First-principles data

Q: What does r²SCAN give for Cu3Au-type HfIr₃?
A: The mean energy of a set of vacancies is 3.10 eV.

Q: What does HSE give for Sc₂PdCu₂ [#127]?
A: The density of states within about 0.2 eV of the Fermi level is 0.611 states/eV per atom.